DFT results

YBiO₄ in C2/c, holes by r²SCAN + spin-orbit coupling (remark: The undoped crystal's own electrons and holes change the coefficient by 10 μV/K or more up to 10¹⁸ per cm³ at 900 K, and the second set's often at heavier doping and lower temperature too. Those values hang on the gap, and on giving electrons and holes the same relaxation time. r2SCAN usually makes a gap too narrow. HSE06 gives these bands a gap of 2.27 eV) => maximum power factor divided by relaxation time at 300 K 10 ×10¹⁰ W/(m K² s), maximum power factor divided by relaxation time at 600 K 23 ×10¹⁰ W/(m K² s), maximum power factor divided by relaxation time at 900 K 28 ×10¹⁰ W/(m K² s)
Ag2CdSnS4 in Pc, holes by r²SCAN + spin-orbit coupling (remark: The undoped crystal's own electrons and holes change the coefficient by 10 μV/K or more up to 10¹⁸ per cm³ at 900 K, and the second set's often at heavier doping and lower temperature too. Those values hang on the gap, and on giving electrons and holes the same relaxation time. r2SCAN usually makes a gap too narrow. HSE06 gives these bands a gap of 1.59 eV) => maximum power factor divided by relaxation time at 300 K 10 ×10¹⁰ W/(m K² s), maximum power factor divided by relaxation time at 600 K 24 ×10¹⁰ W/(m K² s), maximum power factor divided by relaxation time at 900 K 33 ×10¹⁰ W/(m K² s)